Computed values

compound	symmetry	functional	result	observed
cubic K₃Sb	-	GGA-PBEsol	calculated energy band gap 0.81 eV	band gap = 1.4 eV (cubic, p-type)
Sr₂VH₂O₂	#139	r²SCAN	magnetic moment 0.00 Bohr magnetons per atom	-